Task: estimate the r²SCAN result for Ti3Ta2Mo3 (space group Immm).
Answer: mean Bader charge (Ti) 1.08 e, mean Bader charge (Ta) -0.03 e and mean Bader charge (Mo) -1.07 e

Q: What does r²SCAN give for ScNi2Zn (space group Fm-3m)?
A: The theoretical band gap is 0.0 eV.

Task: estimate the PET-MAD-S 1.6+D3(BJ) (machine-learned potential) result for Zn4SSeTe2 (space group I-4).
Answer: elastic constant C44 37.88 GPa, Poisson's ratio (Hill average) 0.296, longitudinal speed of sound in a polycrystal 4.182 km/s, transverse speed of sound in a polycrystal 2.252 km/s and elastic Debye temperature 259.0 K

Q: What does HSE give for CmTc2O8 (space group P-3m1)?
A: The theoretical band gap is 0.0 eV.